Simulation summary

Task: estimate the r2SCAN with the gap of HSE06, with independent particles result for double perovskite Sr2AlTaO6.
Answer: largest principal refractive index in the long-wavelength limit 1.98 and Wemple–DiDomenico oscillator energy 9.9 eV